Simulation summary

tetragonal BeCd3Se4 (I-42m) by PET-OMAD-S (machine-learned potential) → unit cell volume 395.9 Å³, number of formula units Z 2
K2Rb2CdP2 (R3m) by PBEsol+D3(BJ) → unit cell volume (hexagonal axes, Z = 3) 733.5 Å³, volume per atom 34.93 Å³